DFT results

Crystal & Space group & Case & expt. & Functional & Remark & Result \\
\hline
orthorhombic Mn2B & Fddd & (013) surface & - & r²SCAN & - & E$_{surf}$ 2.6 J/m^2 \\
K2PdC2 & P-3m1 & - & - & r²SCAN & - & α$_{e}$ 2.04; polaron binding energy for electrons 35 meV; electron polaron effective mass 0.63 m_e; Frohlich coupling strength for holes 4.30; binding energy of the hole polaron 86 meV; mean LO phonon frequency ω$_{LO}$ 16 meV \\
ScBiSr$_{2}$O$_{6}$ & P2$_{1}$/c, monoclinic & p-type transport & - & r2SCAN + SOC & - & Seebeck coefficient S at T = 900 K and doping concentration 1e+18 cm⁻³ 901 μV/K; Seebeck coefficient S at T = 900 K and doping concentration 1e+19 cm⁻³ 703 μV/K; Seebeck coefficient S at T = 900 K and doping concentration 1e+20 cm⁻³ 505 μV/K; Seebeck coefficient S at T = 900 K and doping concentration 1e+21 cm⁻³ 308 μV/K \\
YSc2Pt & Cmcm & - & - & r²SCAN & - & DOS(E$_{F}$) 1.32 per eV per atom \\
RhSbS & P2$_{1}$3, cubic & p-type transport & - & r2SCAN + SOC & The undoped crystal's own electrons and holes change the coefficient by 10 μV/K or more up to 10¹⁸ per cm³ at 900 K, and the second set's often at heavier doping and lower temperature too. Those values hang on the gap, and on giving electrons and holes the same relaxation time. r2SCAN usually makes a gap too narrow. HSE06 gives these bands a gap of 1.43 eV & Seebeck coefficient S at T = 900 K and doping concentration 1e+18 cm⁻³ 504 μV/K; Seebeck coefficient S at T = 900 K and doping concentration 1e+19 cm⁻³ 518 μV/K; Seebeck coefficient S at T = 900 K and doping concentration 1e+20 cm⁻³ 327 μV/K; Seebeck coefficient S at T = 900 K and doping concentration 1e+21 cm⁻³ 149 μV/K \\
MnGa$_{2}$S$_{4}$ (manganese gallium sulfide) & P$\bar{4}$2m, tetragonal & temperature: 600 K & - & r²SCAN & - & phonon thermal conductivity 6.7 W m-1 K-1; κ$_{L}$ (isotopically pure) 6.7 W m-1 K-1; lattice contribution to the thermal conductivity with 100 nm grains 4.1 W m-1 K-1; thermal diffusivity α (lattice only) 3.6 mm²/s; constant-volume volumetric heat capacity ρc_v 1.86 MJ/(m³ K); mode-heat-capacity-weighted average anharmonic linewidth as a percentage of frequency 1.9 \\
Sn$_{3}$In$_{2}$S$_{7}$ & P2$_{1}$/m, monoclinic & - & - & r²SCAN & - & In phonon band center 115 cm-1; Sn phonon band center 93 cm-1; S phonon band center 218 cm-1 \\
Pd$_{9}$Y$_{2}$La & R$\bar{3}$m, rhombohedral & - & - & r²SCAN & - & real dielectric function ε$_{1}$(633 nm) -2.5; imaginary relative permittivity (2nk) at 633 nm 25 \\
langasite-type Pb$_{3}$Mn$_{3}$TeO$_{14}$P$_{2}$ & - & - & - & r2SCAN+U & - & energy separation between the spin-up and spin-down valence band maxima 0.21 eV; energy of the other spin channel's band edge above the conduction band minimum 0.01 eV \\
Au9Li2Cu & Cmmm & - & - & PBEsol & - & cell volume per atom 16 Å³/atom \\
TcNa$_{2}$I$_{6}$ & R$\bar{3}$, rhombohedral & - & - & r2SCAN+rVV10 & - & ΔE$_{f}$ -0.8 eV atom⁻¹ \\
Ta3S2 & Aem2 & at 600 K & - & r²SCAN & - & cubic anharmonicity of the forces at classical thermal amplitudes as a percentage of the harmonic term 18; 4ph percentage of the scattering rate of heat-carrying modes 5; Wigner coherence term as a percentage of total κ$_{L}$ 2 \\
PtP$_{2}$O$_{6}$ & Pmna, orthorhombic & chlorine incorporated on the oxygen sublattice, crystallographic site 8i, (x, y, z) = (0.11, 0.26, 0.83) & - & DD-RSH-CAM & - & ε(0/+) − E$_{v}$ 4.05 eV; E$_{c}$ − ε(0/+) 3.11 eV; ε(−/0) − E$_{v}$ 4.14 eV; E$_{c}$ − ε(−/0) 3.02 eV \\
LiNbO$_{2}$ (lithium niobite) & R3m, rhombohedral & chlorine incorporated on the oxygen sublattice, site at 0 0 0.42, multiplicity 3, Wyckoff letter a & - & r2SCAN with HSE06 band edges & further charges may be stable & unpaired electron count at charge +1 0.00; unpaired electron count at charge 0 1 \\
ErDyRb$_{2}$Se$_{4}$ & P2/m, monoclinic & - & - & r2SCAN+rVV10 & - & conduction-band effective mass 0.52 m_e \\
RuNaH2Cl8 & C2/m, monoclinic & - & - & r2SCAN+rVV10 & - & conduction-band effective mass 4.20 m_e \\
KHF2 & R-3m & - & KHF2 (I4/mcm): formation enthalpy -219.98 kcal/mol (298 K) & SCAN+rVV10 & - & ΔE$_{f}$ -2.4 eV atom⁻¹ \\
OsNaAsO$_{6}$ & C2, monoclinic & - & - & HSE06 & - & calculated electronic band gap 1.9 eV \\
Ga$_{4}$PtPd$_{3}$Ba$_{2}$ & P$\bar{4}$m2, tetragonal & - & - & r²SCAN & - & interband imaginary permittivity ε″ at 3 eV 6.3; interband imaginary permittivity ε″ at 5 eV 4.9 \\
SrZrF6 & Cmme & - & - & r²SCAN & - & DOS effective mass m$_{d}$* of the conduction band 10 m_e; effective DOS N$_{c}$ (T = 300 K) 8.4e+20 cm⁻³; energy separation to the next conduction band 0.05 eV; effective mass (holes) 3.9 m_e; hole density-of-states effective mass 4.5 m_e; effective DOS N$_{v}$ (T = 300 K) 2.4e+20 cm⁻³ \\
ZrCa$_{4}$N$_{4}$ & P$\bar{1}$, triclinic & - & - & r²SCAN & - & Pugh's ductility index (B/G) 2.14; longitudinal sound velocity 6.72 km/s; transverse sound velocity 3.61 km/s; average sound velocity 4.03 km/s; characteristic Debye temperature Θ 467 K; κ$_{ph}$,min 1.2 W m-1 K-1 \\
Ga$_{4}$Ca$_{3}$C$_{6}$ & P6/mmm, hexagonal & spin-orbit: if heavy & - & r²SCAN & - & electrical resistivity due to phonon scattering at 300 K in the direction of highest conductivity (r²SCAN plus any spin-orbit coupling correction) 10.98 uOhm cm; r2SCAN electrical resistivity anisotropy ratio (max/min, including any SOC correction) 9.23; phonon-limited resistivity at 77 K from the Ziman formula (r2SCAN, including any spin-orbit correction) 2.38 uOhm cm; (1/ρ)(dρ/dT) of the phonon-limited resistivity at 300 K in r2SCAN with any SOC correction 0.414 % per K; electron transport relaxation time τ$_{tr}$ at 300 K (Drude model, r2SCAN, incl. any SOC correction) 23.5 fs; Drude plasma frequency from r2SCAN, SOC-corrected where applicable 3.65 eV \\
YGaAl2N4 & Pmm2 & - & - & optPBE-vdW & - & lowest ω$_{opt}$(Γ) (< 0 if imaginary) 126.4 cm-1 \\
CuNi$_{2}$P$_{2}$O$_{8}$ & P2$_{1}$/c, monoclinic & - & - & r2SCAN+U & - & magnetic moment per atom 0.2 μB per atom \\